Calculated properties

When electrons in ScSeS [C2/m] is calculated with HSE06+SOC, the highest power factor over relaxation time (300 K) is 6.9 ×10¹⁰ W/(m K² s), the highest power factor over relaxation time (600 K) is 19 ×10¹⁰ W/(m K² s) and the highest power factor over relaxation time (900 K) is 32 ×10¹⁰ W/(m K² s).
When C20H24Br2N8O6S2 [P-1] is calculated with r²SCAN+rVV10 shifted to the HSE06 gap, the refractive index at long wavelengths is 1.77, the electronic permittivity is 3.13, the refractive index at 589 nm is 1.83, the birefringence at long wavelengths is 0.402, the birefringence at 589 nm is 0.512 and the Abbe number is 14.
When MnTl2Cl4 [P2_1/m] is calculated with r²SCAN+U+rVV10, the volume is 28.8 Å³/atom.
When platinum monoboride [P-1] is calculated with DFT (r2SCAN), the permittivity at 633 nm (ε1) is 16 and the permittivity at 633 nm (ε2) is 16.
When ordered Mg0.25Cd0.75Se [P-43m] is calculated with r²SCAN+rVV10, the shear modulus is 15.0 GPa, the Young's modulus is 41.1 GPa, the Poisson ratio is 0.37, the density is 5.06 g/cm³, the hydrostatic bulk modulus is 53.0 GPa and the universal anisotropy index is 1.3.
When CuRh2Si [Fm-3m] is calculated with DFT (r2SCAN), the interband ε2 (3 eV) is 11 and the interband ε2 (5 eV) is 5.8.
When NiScP [Pnma] is calculated with DFT (r2SCAN), the absorption of a small sphere in water (400 to 700 nm) is 13 μm²/μm³ and the absorption of a small sphere in water (700 to 1350 nm) is 3.4 μm²/μm³.
We ran DFT (LDA) on Na2KSb [Fm-3m] and found that its Poisson's ratio (Hill average) is 0.221, its longitudinal speed of sound in a polycrystal is 3.741 km/s, its transverse speed of sound in a polycrystal is 2.239 km/s and its elastic Debye temperature is 247.1 K.
When SnPd9Cr2 [P4/mmm] is calculated with DFT (r2SCAN), the mean Bader charge (Cr) is 1.02 e, the mean Bader charge (Pd) is -0.33 e and the mean Bader charge (Sn) is 0.89 e.
We ran r²SCAN+rVV10 on AlHfOx glass (Al:Hf = 76:24) (remark: a learned potential made the glass) and found that its density is 5.030 g/cm³, its Young's modulus is 157.382 GPa, its mean coordination of the cations is 5.009, its mean bond length is 1.896 Å and its formation energy is -3.357 eV/atom.
We ran DFT (r2SCAN) on EuPd2P2 [I4/mmm] and found that its permittivity at 633 nm (ε1) is 2.3 and its permittivity at 633 nm (ε2) is 14.
When Ru3Ta [P-6m2] (at 600 kelvin) is calculated with DFT (r2SCAN), the frequency below which heat is carried (50%) is 113 cm-1 and the frequency below which heat is carried (90%) is 177 cm-1.